Rb2KFeF6 in Fm-3m | r²SCAN+U | EFG tensor eigenvalue V_zz for Rb 0.00 ×10²¹ V/m² | EFG tensor eigenvalue V_zz for K 0.00 ×10²¹ V/m² | EFG tensor eigenvalue V_zz for Fe 0.00 ×10²¹ V/m² | EFG tensor eigenvalue V_zz for F 5.10 ×10²¹ V/m² | EFG asymmetry (F) 0.00
Mg4RuPtGe2 in P-6m2, no. 187 | DFT (r2SCAN) | per-atom electron population of the occupied Ru(4d) states 7.9 | band center ε_4d − E_F of occupied Ru states -1.90 eV | per-atom electron population of the occupied Pt(5d) states 9.2 | band center ε_5d − E_F of occupied Pt states -4.16 eV | per-atom electron population of the occupied Ge(4s) states 1.6 | band center ε_4s − E_F of occupied Ge states -9.14 eV